| crystal | symmetry | theory | permittivity at 633 nm (ε1) | permittivity at 633 nm (ε2) |
|---|---|---|---|---|
| ordered Mg0.2Zn0.8Au | #123 | DFT (r2SCAN) | -18 | 16 |
| Pd3P | Pnma | DFT (r2SCAN) | -3.8 | 17 |
| Ti2ZnZr | #123 | DFT (r2SCAN) | -2.7 | 24 |
| Ir2Mg2PdSc5 | #127 | DFT (r2SCAN) | -5.0 | 15 |